Sc3ZnO (space group Pm-3m)
functional: r2SCAN
ħω_ph at 50% of cumulative ρ(77 K): 22 meV

BaPt2Ga4 (space group Immm)
functional: PBEsol+SOC
ħω_ph at 50% of cumulative ρ(77 K): 9.9 meV

Pd3Se4 (space group Fd-3m)
functional: r2SCAN
ħω_ph at 50% of cumulative ρ(77 K): 10 meV

YNiGa5 (space group P4/mmm)
functional: r2SCAN
ħω_ph at 50% of cumulative ρ(77 K): 11 meV

Sc3ZrN4 (space group Cmmm)
functional: r2SCAN
ħω_ph at 50% of cumulative ρ(77 K): 25 meV

Ta4CuGe (space group I422)
functional: r2SCAN
ħω_ph at 50% of cumulative ρ(77 K): 13 meV

B2 YAu (space group Pm-3m)
functional: r2SCAN
ħω_ph at 50% of cumulative ρ(77 K): 4.7 meV